yttrium-oxygen glass (40 at.% Y and 60 at.% O), N interstitial, avg. over sites
functional: r²SCAN
remark: the same calculation in HSE06 failed its lab check; a learned potential made the glass
transition level above valence band (+1/0): 1.22 eV
transition level above valence band (0/-1): 1.61 eV
transition level above valence band (-1/-2): 2.51 eV
transition level above valence band (-2/-3): 1.90 eV
transition level above valence band (+1/-1): 1.42 eV
transition level above valence band (-1/-3): 2.20 eV

InZnLa6 (I4/mmm)
functional: r²SCAN
elastic constant (C11): 53.3 GPa
elastic constant (C12): 24.3 GPa
elastic constant (C13): 26.8 GPa
elastic constant (C33): 42.1 GPa
elastic constant (C44): 31.5 GPa
elastic constant (C66): 17.5 GPa

Cd3Ag (P-6m2)
functional: r²SCAN
net moment: 0.00 μB per atom

MgYLa4 (P4/mmm)
functional: r²SCAN
mean Bader basin volume (La): 36.3 Å³
mean Bader basin volume (Y): 36.2 Å³
mean Bader basin volume (Mg): 30.2 Å³

benzenesulfonamide (Pc)
functional: r²SCAN+rVV10
energy above hull: 222 meV/atom
cohesive energy: 4.74 eV/atom
density: 1.61 g/cm³

YAgP2Se6 (P-31c)
functional: r²SCAN+rVV10
shear modulus: 13.6 GPa
Young's modulus: 34.8 GPa
Poisson ratio: 0.28
density: 4.77 g/cm³
hydrostatic bulk modulus: 23.0 GPa
universal anisotropy index: 1.3

ScZnLa2S5 (Cmc21)
functional: r²SCAN
states at the Fermi level: 0.20 per eV per atom

K2Te (Fm-3m), at 300 K
functional: r²SCAN+rVV10
median free path (heat carriers): 25 nm
median speed (heat carriers): 1.6 km/s
median lifetime (heat carriers): 13 ps

HfLi4S4 (I-42m)
functional: TASK
hole mass (harmonic mean over directions): 1.675 m_e

P63/mmc Ti2AlC(0001) on Pm-3m YbPd(111)
functional: r²SCAN+rVV10
work of separation: 3.36 J/m²
shortest distance across: 2.59 Å
contact potential: 0.84 eV

ScGe2 (I41/amd)
functional: r²SCAN
width of hyperbolic range: 0.00 eV
mean interband ε2 from 800 to 2500 nm: 39

CdCuLiF6 (P-31c)
functional: r²SCAN
electron density of states mass: 32 m_e
effective density of conduction states at 300 K: 4.6e+21 per cm³
distance to the next conduction band of its spin: 0.05 eV
hole mass: 6.4 m_e
hole density of states mass: 9.5 m_e
effective density of valence states at 300 K: 7.4e+20 per cm³